DFT results

When monoclinic Rh2La3Ca in C2/m is calculated with r2SCAN, the resistivity times mean free path along worst axis is 34.4 ×10⁻¹⁶ Ω m² and the spin polarisation of current is 24 %.
When tetragonal WNb4Ta4 in I4/mmm is calculated with r2SCAN, the resistivity times mean free path along worst axis is 8.36 ×10⁻¹⁶ Ω m².
We ran r2SCAN on hexagonal Ni9ZrSc2 in P63/mmc and found that its resistivity times mean free path along worst axis is 15.1 ×10⁻¹⁶ Ω m² and its spin polarisation of current is -6 %.
When tetragonal Al8Pt in I4/mmm is calculated with r2SCAN, the resistivity times mean free path along worst axis is 9.60 ×10⁻¹⁶ Ω m².
We ran r2SCAN on tetragonal Rh4Ca2GeSb3 in P-4m2 and found that its resistivity times mean free path along worst axis is 46.4 ×10⁻¹⁶ Ω m².
We ran r2SCAN on Ti4V3Mo4 in C2/m and found that its resistivity times mean free path along worst axis is 25.3 ×10⁻¹⁶ Ω m².
We ran r2SCAN on triclinic SnAg2AsS4 in P1 and found that its resistivity times mean free path along worst axis is 52.8 ×10⁻¹⁶ Ω m².
When tetragonal Ga4AgCu in P4/mmm is calculated with r2SCAN, the resistivity times mean free path along worst axis is 14.4 ×10⁻¹⁶ Ω m².
When rhombohedral CuRu4V3 in R-3m is calculated with r2SCAN, the resistivity times mean free path along worst axis is 34.9 ×10⁻¹⁶ Ω m².
When double hexagonal close-packed FeH is calculated with r2SCAN, the resistivity times mean free path along worst axis is 9.56 ×10⁻¹⁶ Ω m² and the spin polarisation of current is 42 %.
We ran r2SCAN on monoclinic Al2Pd8Mn in C2/m and found that its resistivity times mean free path along worst axis is 18.6 ×10⁻¹⁶ Ω m².
When orthorhombic Ga2NiDy in Cmcm is calculated with r2SCAN, the resistivity times mean free path along worst axis is 24.4 ×10⁻¹⁶ Ω m².
When orthorhombic Ir3Rh3Cr2 in Pmmm is calculated with r2SCAN, the resistivity times mean free path along worst axis is 6.78 ×10⁻¹⁶ Ω m² and the spin polarisation of current is 35 %.
When orthorhombic AlNi in Pmmn is calculated with r2SCAN, the resistivity times mean free path along worst axis is 10.5 ×10⁻¹⁶ Ω m².
When monoclinic Ga2Cu3Sr2 in C2/m is calculated with r2SCAN, the resistivity times mean free path along worst axis is 38.2 ×10⁻¹⁶ Ω m².
We ran r2SCAN on Ag3AuZn4 in I4/mmm and found that its resistivity times mean free path along worst axis is 9.62 ×10⁻¹⁶ Ω m².
When tetragonal Ni6GeAs in P4/mmm is calculated with r2SCAN, the resistivity times mean free path along worst axis is 20.4 ×10⁻¹⁶ Ω m².
When hexagonal NiZrC in P-62m is calculated with r2SCAN, the resistivity times mean free path along worst axis is 65.2 ×10⁻¹⁶ Ω m².
We ran r2SCAN on Tl2Mn2CrS6 in C2/m and found that its resistivity times mean free path along worst axis is 72.3 ×10⁻¹⁶ Ω m² and its spin polarisation of current is 100 %.
We ran r2SCAN on monoclinic Zn2Ni4Sr3 in C2/m and found that its resistivity times mean free path along worst axis is 30.4 ×10⁻¹⁶ Ω m².
We ran r2SCAN+rVV10 on tetragonal ZnAgBaSb2 in I-4m2 and found that its resistivity times mean free path along worst axis is 30.6 ×10⁻¹⁶ Ω m².
When Zr2Pd9Ga in P4/mmm is calculated with r2SCAN, the resistivity times mean free path along worst axis is 38.6 ×10⁻¹⁶ Ω m².
We ran r2SCAN on La4ZnIn3 in P4/mmm and found that its resistivity times mean free path along worst axis is 27.6 ×10⁻¹⁶ Ω m².
We ran r2SCAN on Y3Ru3Zn in Cmcm and found that its resistivity times mean free path along worst axis is 23.6 ×10⁻¹⁶ Ω m².
When rhombohedral SnAgTe2 in R-3m is calculated with r2SCAN+rVV10, the resistivity times mean free path along worst axis is 24.8 ×10⁻¹⁶ Ω m².
We ran r2SCAN on triclinic SnPtRh3 in P-1 and found that its resistivity times mean free path along worst axis is 15.3 ×10⁻¹⁶ Ω m² and its spin polarisation of current is 10 %.
We ran r2SCAN on monoclinic Co3V4Zr2C3 in C2/c and found that its resistivity times mean free path along worst axis is 58.7 ×10⁻¹⁶ Ω m².
When orthorhombic Ga2Rh3Sc in Cmmm is calculated with r2SCAN, the resistivity times mean free path along worst axis is 32.9 ×10⁻¹⁶ Ω m².
When monoclinic Sn3ZnSr2 in Cm is calculated with r2SCAN, the resistivity times mean free path along worst axis is 96.4 ×10⁻¹⁶ Ω m².
We ran r2SCAN on triclinic InZn2Ag4 in P1 and found that its resistivity times mean free path along worst axis is 12.8 ×10⁻¹⁶ Ω m².
When tetragonal AuAgPt2 in P4mm is calculated with r2SCAN, the resistivity times mean free path along worst axis is 15.6 ×10⁻¹⁶ Ω m².
When Hf2Ni2Sn in P42/mnm is calculated with r2SCAN, the resistivity times mean free path along worst axis is 34.4 ×10⁻¹⁶ Ω m².